Simulation summary

Q: What does HSE06 give for N incorporated on the O sublattice in X2-O5SiY2 (frac. coords [0.09, 0.5, 0.14], Wyckoff symbol 8f)?
A: The charge-state transition level (3+/2+) referenced to the VBM is 0.74 eV, the charge-state transition level (3+/2+) under the CBM is 5.76 eV, the charge-state transition level (0/1-) referenced to the VBM is 2.62 eV and the charge-state transition level (0/1-) under the CBM is 3.88 eV.

Q: What does HSE06 give for trigonal BiCaF6Li (space group P-31c)?
A: The calculated lowest direct bandgap is 6.62 eV, the calculated band gap including spin-orbit coupling is 5.60 eV and the calculated direct band gap with SOC is 5.61 eV.

Task: estimate the HSE06 result for tetragonal GaO4V (space group I4_1/amd).
Answer: calculated E_g^dir 4.908 eV and optical transition energy (median) 8.249 eV

Task: estimate the r2SCAN result for the 119Sn Mössbauer spectrum of Fe2TaSn (space group Fm-3m).
Answer: isomer shift (IS) at the Sn site relative to CaSnO3 or SnO2 1.12 mm/s, quadrupole splitting (QS) at the Sn site 0.09 mm/s, tin electric field gradient (V_zz) -1.14 ×10²¹ V/m² and tin electric field gradient (EFG) asymmetry parameter 0.00

Task: estimate the r2SCAN result for orthorhombic Al2As3B3Sb2 (space group Imm2) (under 8 GPa) (remark: doubtful: the k-mesh, or the interpolation on it, may be too coarse).
Answer: cell volume per atom 17.6 Å^3/atom

Task: estimate the r2SCAN result for trigonal BaSe4V (space group P31c) (spin-unpolarized).
Answer: heat of formation -1.22 eV/atom

Q: What does PBEsol + SOC give for hexagonal Au5K (space group P6/mmm)?
A: The plasma frequency along the a axis is 4.7 eV and the ω_p (E ∥ c) is 5.9 eV.

Task: estimate the r2SCAN result for tetragonal Pt2Ti5V (space group P-4m2).
Answer: ρλ along the worst axis 29.1 ×10⁻¹⁶ Ω m²

Q: What does r2SCAN give for the tetragonal CrF6Ta (101) surface (space group I4/mmm) (top layer Cr, then 2 F, from the bulk band edges)?
A: The surface electron affinity is 3.63 eV.

Task: estimate the r2SCAN+rVV10 result for tetragonal CdSe4Tl2 (space group I-4).
Answer: Bader volume averaged over Tl sites 26.1 Å³, Bader volume averaged over Cd sites 22.1 Å³ and Bader volume averaged over Se sites 32.7 Å³

Q: What does r2SCAN give for triclinic Fe3N5Sr3 (space group P-1)?
A: The mean Bader effective charge Q_B of Sr is 1.46 e, the mean Bader effective charge Q_B of Fe is 1.22 e and the mean Bader effective charge Q_B of N is -1.61 e.

Q: What does r2SCAN give for tetragonal Al2MnPdPt2Ti2 (space group P-4m2)?
A: The ρλ along the worst axis is 20.0 ×10⁻¹⁶ Ω m².